rhombohedral Ba3As2O8 (0001)/hexagonal zinc oxide (11-20) heterojunction by r²SCAN+rVV10 with HSE06 band edges => VBO (film relative to the substrate) -0.518 eV, CBO (film relative to the substrate) 3.23 eV